crystal, space group, system, functional, remark, result
Ge2AsS2, "C2/m, #12", -, r2SCAN+rVV10, elastically unstable, ρ 3.99 g/cm^3
C16H12N8Se2, P-1, -, r2SCAN+D3(BJ), doubtful, effective mass of electrons 5.86 m_e
Cr3Co, "Cmcm, #63", -, PET-OMat-S (machine-learned potential), -, lowest optical phonon frequency at Γ (imaginary shown as negative) 125.9 cm⁻¹
ScCu4Sn(111) surface, "F-43m, #216", "top layer Sn, then Cu and, on the other side, top layer 3 Cu, then Sc", r2SCAN, -, γ_avg 0.92 J/m^2; directionally averaged mean tensile surface stress f 3.2 N/m
PtOF2, "P2_1/c, #14", -, r2SCAN+rVV10, -, formation energy per atom -1.14 eV per atom
GdMgGaO4, "Pnma, #62", -, r2SCAN, -, formation energy per atom -2.88 eV per atom
Ti2Ta3Ru, "P6_3/mmc, #194", -, r2SCAN, -, spectral width of the hyperbolic regime 0.00 eV; mean imaginary dielectric constant ε₂ due to interband transitions at wavelengths of 800 to 2500 nm 53
Ti2Pt, "I4/mmm, #139", -, PET-OMat-S (machine-learned potential), -, incompressibility 152 GPa